- MgI2 on GaGeTe: r2SCAN+rVV10 binding energy Eb 10.2 meV/Å², van der Waals gap 3.87 Å, interfacial dipole shift -0.0732 eV
- PtSeS on SnS: r2SCAN+rVV10 binding energy Eb 20.96 meV/Å², van der Waals gap 3.13 Å, interfacial dipole shift 0.543 eV
- bilayer with TeO2 on top of GaS: r2SCAN+rVV10 binding energy Eb 13.8 meV/Å², van der Waals gap 3.13 Å, interfacial dipole shift 0.0142 eV
- bilayer with BiBrTe on top of antimonene: r2SCAN+rVV10 binding energy Eb 11.6 meV/Å², van der Waals gap 3.73 Å, interfacial dipole shift -0.00436 eV
- MoTe2 on GeH: r2SCAN+rVV10 binding energy Eb 9.88 meV/Å², van der Waals gap 2.91 Å, interfacial dipole shift -0.0155 eV
- bilayer with InSe on top of BiTeBr: r2SCAN+rVV10 binding energy Eb 10.3 meV/Å², van der Waals gap 3.44 Å, interfacial dipole shift -0.00437 eV
- bilayer with TiNBr on top of GaTe: r2SCAN+rVV10 (remark: unreliable, as it has next to no gap) binding energy Eb 10.98 meV/Å², van der Waals gap 3.71 Å, interfacial dipole shift 0.201 eV
- PtTe2 on ZnPS3: r2SCAN+rVV10 binding energy Eb 13.55 meV/Å², van der Waals gap 3.671 Å, interfacial dipole shift 0.091 eV